- CsAgPS3 (C2/m): DFT (r2SCAN) r2SCAN gap without the coupling 2.26 eV
- rubidium barium protactinium sulfide RbBa2PaS5 (Immm): DFT (r2SCAN) r2SCAN gap without the coupling 1.80 eV
- yttrium tantalum oxide YTa3O9 (P21/m): DFT (r2SCAN) r2SCAN gap without the coupling 3.91 eV
- Na3LiP2O7 (C2221): DFT (r2SCAN) r2SCAN gap without the coupling 5.82 eV
- Al2TeO6 (P42/mnm): DFT (r2SCAN) r2SCAN gap without the coupling 3.06 eV
- FrAgThS3 (Cmcm): DFT (r2SCAN) r2SCAN gap without the coupling 2.80 eV
- KLiHgSe2 (C2/m): DFT (r2SCAN) r2SCAN gap without the coupling 1.18 eV
- SrGa2GeO6 (C2/c): DFT (r2SCAN) r2SCAN gap without the coupling 3.13 eV